DFT results

With r2SCAN+U, we obtain for CK2Mn3O11V2 (space group P6_3/m, hexagonal) a one-dimensional r.m.s. amplitude of vibration of potassium atoms at 298 K of 0.120 Å, a one-dimensional r.m.s. amplitude of vibration of manganese atoms at 298 K of 0.089 Å, a one-dimensional r.m.s. amplitude of vibration of vanadium atoms at 298 K of 0.074 Å, a one-dimensional r.m.s. amplitude of vibration of carbon atoms at 298 K of 0.090 Å and a one-dimensional r.m.s. amplitude of vibration of oxygen atoms at 298 K of 0.105 Å.

Calculations on alpha-O9P2Zr2 with r²SCAN yield a one-dimensional r.m.s. amplitude of vibration of zirconium atoms at 298 K of 0.065 Å, a one-dimensional r.m.s. amplitude of vibration of phosphorus atoms at 298 K of 0.068 Å and a one-dimensional r.m.s. amplitude of vibration of oxygen atoms at 298 K of 0.096 Å.

Calculations on Mo3S4 (space group R-3) with r²SCAN yield a one-dimensional r.m.s. amplitude of vibration of molybdenum atoms at 298 K of 0.075 Å and a one-dimensional r.m.s. amplitude of vibration of sulfur atoms at 298 K of 0.086 Å.

Calculations on the cesium vanadium bromide Cs3V2Br9 (space group P6_3/mmc, hexagonal) with r2SCAN+U+rVV10 yield a one-dimensional r.m.s. amplitude of vibration of cesium atoms at 298 K of 0.165 Å, a one-dimensional r.m.s. amplitude of vibration of vanadium atoms at 298 K of 0.131 Å and a one-dimensional r.m.s. amplitude of vibration of bromine atoms at 298 K of 0.152 Å.

Calculations on Fe2O5Te (space group P2_1/c, monoclinic) with r2SCAN+U yield a one-dimensional r.m.s. amplitude of vibration of iron atoms at 298 K of 0.069 Å, a one-dimensional r.m.s. amplitude of vibration of tellurium atoms at 298 K of 0.071 Å and a one-dimensional r.m.s. amplitude of vibration of oxygen atoms at 298 K of 0.083 Å.

With r²SCAN, we obtain for the gallium tin oxide Ga2SnO4 (space group Ama2, orthorhombic) a one-dimensional r.m.s. amplitude of vibration of gallium atoms at 298 K of 0.090 Å, a one-dimensional r.m.s. amplitude of vibration of tin atoms at 298 K of 0.104 Å and a one-dimensional r.m.s. amplitude of vibration of oxygen atoms at 298 K of 0.115 Å.

Calculations on BaTeF6 (space group Fdd2) with r²SCAN yield a one-dimensional r.m.s. amplitude of vibration of barium atoms at 298 K of 0.108 Å, a one-dimensional r.m.s. amplitude of vibration of tellurium atoms at 298 K of 0.115 Å and a one-dimensional r.m.s. amplitude of vibration of fluorine atoms at 298 K of 0.178 Å.

With r2SCAN+U, we obtain for MgO10P2V2 (space group P2_1/c, monoclinic) a one-dimensional r.m.s. amplitude of vibration of magnesium atoms at 298 K of 0.079 Å, a one-dimensional r.m.s. amplitude of vibration of vanadium atoms at 298 K of 0.064 Å, a one-dimensional r.m.s. amplitude of vibration of phosphorus atoms at 298 K of 0.061 Å and a one-dimensional r.m.s. amplitude of vibration of oxygen atoms at 298 K of 0.086 Å.

With r²SCAN, we obtain for FeAsTe (space group P21/c) a one-dimensional r.m.s. amplitude of vibration of iron atoms at 298 K of 0.056 Å, a one-dimensional r.m.s. amplitude of vibration of arsenic atoms at 298 K of 0.062 Å and a one-dimensional r.m.s. amplitude of vibration of tellurium atoms at 298 K of 0.060 Å.

With r2SCAN+rVV10, we obtain for Sr3P2 (space group I-42d) a one-dimensional r.m.s. amplitude of vibration of strontium atoms at 298 K of 0.109 Å and a one-dimensional r.m.s. amplitude of vibration of phosphorus atoms at 298 K of 0.107 Å.

Calculations on the strontium magnesium ruthenium oxide Sr10MgRu4O20 (space group I4/m, tetragonal) with r²SCAN yield a one-dimensional r.m.s. amplitude of vibration of strontium atoms at 298 K of 0.080 Å, a one-dimensional r.m.s. amplitude of vibration of magnesium atoms at 298 K of 0.068 Å, a one-dimensional r.m.s. amplitude of vibration of ruthenium atoms at 298 K of 0.054 Å and a one-dimensional r.m.s. amplitude of vibration of oxygen atoms at 298 K of 0.091 Å.

Calculations on spinel CdIn2O4 (space group Fd-3m, cubic) with r²SCAN yield a one-dimensional r.m.s. amplitude of vibration of cadmium atoms at 298 K of 0.083 Å, a one-dimensional r.m.s. amplitude of vibration of indium atoms at 298 K of 0.072 Å and a one-dimensional r.m.s. amplitude of vibration of oxygen atoms at 298 K of 0.080 Å.